{"formula": "LuBiO3", "sg": "Pnma", "xc": "HSE06", "computed lowest direct bandgap [eV]": 2.56}